ZnAsF5 (space group C2/c), interstitial Zn; r²SCAN with HSE06 band edges (remark: further charges may be stable; From another starting structure this defect rearranged the whole cell, so a lower form exists, its energies are upper limits, and its levels may be wrong); ZPL energy for hole capture by the 0 charge state: 3.41 eV; reorganization energy for hole capture by the q = 0 defect: 2.12 eV; mean phonon energy ħω for hole capture at q = 0: 35 meV; Eem (radiative h⁺ capture, initial charge 0): 1.29 eV; luminescence band width at 300 K for capture of a hole by the defect with charge 0: 0.84 eV
beta-Y2Si2O7 (space group C2/m), N on O's site, site 2c at 0 0 0.5; r²SCAN with HSE06 band edges; 0–0 transition energy for electron capture starting from charge state 0: 3.77 eV; relaxation energy E_rel (electron capture, initial charge 0): 1.16 eV; mean energy of the phonons coupled to electron capture by a center of charge 0: 83 meV; lower-bound Huang-Rhys factor for capture of an electron by the defect with charge 0: 14.0; emission peak energy for radiative electron capture in charge state 0: 2.61 eV
O4STe (space group Ima2), V_O center, site 8c at 0.07 0.64 0.5; r²SCAN with HSE06 band edges (remark: By its imaginary polar vibration the perfect crystal would distort at 0 K, and these numbers are for the undistorted form); 0–0 transition energy for electron capture starting from charge state +1: 2.45 eV; relaxation energy E_rel (electron capture, initial charge +1): 1.35 eV; mean energy of the phonons coupled to electron capture by a center of charge +1: 54 meV; configuration-coordinate crossing-point barrier for electron capture by the +1 charge state: 0.22 eV; emission peak energy for radiative electron capture in charge state +1: 1.10 eV; photoluminescence linewidth at 300 K for recombination of a conduction-band electron with the defect in charge state +1: 0.72 eV
titanite-type AlCaO5Ta, La_Ca center; r²SCAN with HSE06 band edges (remark: further charges may be stable); ZPL energy for hole capture by the 0 charge state: 4.80 eV; reorganization energy for hole capture by the q = 0 defect: 0.99 eV; mean phonon energy ħω for hole capture at q = 0: 83 meV; crossing-point barrier for nonradiative multiphonon hole capture by the center in charge state 0: 3.69 eV; Eem (radiative h⁺ capture, initial charge 0): 3.82 eV; luminescence band width at 300 K for capture of a hole by the defect with charge 0: 0.70 eV
AlInO4Zn (space group Cmcm), Mg_In center; r²SCAN with HSE06 band edges (remark: further charges may be stable); 0–0 transition energy for electron capture starting from charge state 0: 2.15 eV; relaxation energy E_rel (electron capture, initial charge 0): 1.14 eV; mean energy of the phonons coupled to electron capture by a center of charge 0: 59 meV; lower-bound Huang-Rhys factor for capture of an electron by the defect with charge 0: 19.3; configuration-coordinate crossing-point barrier for electron capture by the 0 charge state: 0.22 eV; emission peak energy for radiative electron capture in charge state 0: 1.00 eV
silver indium tungstate (AgInW2O8) (space group P2/c), F_O center, site 4g at 0.37 0.4 0.45; r²SCAN with HSE06 band edges (remark: further charges may be stable); ZPL energy for hole capture by the 0 charge state: 2.67 eV; reorganization energy for hole capture by the q = 0 defect: 0.68 eV; mean phonon energy ħω for hole capture at q = 0: 77 meV; S (Huang–Rhys, lower bound) for h⁺ capture at q = 0: 8.9; crossing-point barrier for nonradiative multiphonon hole capture by the center in charge state 0: 1.44 eV; Eem (radiative h⁺ capture, initial charge 0): 1.99 eV
N2OSrW (space group P1), C_N center, site 1a at 1.0 0.03 0.5; r²SCAN with HSE06 band edges; 0–0 transition energy for electron capture starting from charge state 0: 0.71 eV; relaxation energy E_rel (electron capture, initial charge 0): 0.47 eV; mean energy of the phonons coupled to electron capture by a center of charge 0: 57 meV; lower-bound Huang-Rhys factor for capture of an electron by the defect with charge 0: 8.3; configuration-coordinate crossing-point barrier for electron capture by the 0 charge state: 0.03 eV
NdBi2O4I (space group P4/mmm), Bi on Nd's site; r²SCAN with HSE06 band edges (remark: further charges may be stable); 0–0 transition energy for electron capture starting from charge state +1: 1.80 eV; relaxation energy E_rel (electron capture, initial charge +1): 0.59 eV; mean energy of the phonons coupled to electron capture by a center of charge +1: 61 meV; lower-bound Huang-Rhys factor for capture of an electron by the defect with charge +1: 9.7; configuration-coordinate crossing-point barrier for electron capture by the +1 charge state: 0.62 eV; emission peak energy for radiative electron capture in charge state +1: 1.21 eV
lithium metaborate (LiBO2) (space group I-42d), N_O center; r²SCAN with HSE06 band edges; 0–0 transition energy for electron capture starting from charge state 0: 5.75 eV; relaxation energy E_rel (electron capture, initial charge 0): 1.35 eV; mean energy of the phonons coupled to electron capture by a center of charge 0: 120 meV; lower-bound Huang-Rhys factor for capture of an electron by the defect with charge 0: 11.2; configuration-coordinate crossing-point barrier for electron capture by the 0 charge state: 3.60 eV; emission peak energy for radiative electron capture in charge state 0: 4.41 eV
CuRb2Se4Ta (space group Fddd), V_Se center; r²SCAN+rVV10 with HSE06 band edges (remark: further charges may be stable); 0–0 transition energy for electron capture starting from charge state +1: 1.94 eV; relaxation energy E_rel (electron capture, initial charge +1): 0.61 eV; mean energy of the phonons coupled to electron capture by a center of charge +1: 10 meV; lower-bound Huang-Rhys factor for capture of an electron by the defect with charge +1: 58.4; configuration-coordinate crossing-point barrier for electron capture by the +1 charge state: 0.73 eV; emission peak energy for radiative electron capture in charge state +1: 1.33 eV
B6BrK3O10 (space group R3m), V_O center, site 3a at 0 0 0.66; r²SCAN with HSE06 band edges (remark: further charges may be stable); 0–0 transition energy for electron capture starting from charge state +1: 3.51 eV; relaxation energy E_rel (electron capture, initial charge +1): 2.00 eV; mean energy of the phonons coupled to electron capture by a center of charge +1: 94 meV; lower-bound Huang-Rhys factor for capture of an electron by the defect with charge +1: 21.2; configuration-coordinate crossing-point barrier for electron capture by the +1 charge state: 0.29 eV; emission peak energy for radiative electron capture in charge state +1: 1.51 eV
Pb2(SO4)F2 (space group C2/c), O vacancy, site 8f at -0.01 0.26 0.61; r²SCAN with HSE06 band edges (remark: further charges may be stable); 0–0 transition energy for electron capture starting from charge state +2: 3.29 eV; relaxation energy E_rel (electron capture, initial charge +2): 3.09 eV; mean energy of the phonons coupled to electron capture by a center of charge +2: 13 meV; lower-bound Huang-Rhys factor for capture of an electron by the defect with charge +2: 241.5; configuration-coordinate crossing-point barrier for electron capture by the +2 charge state: 0.00 eV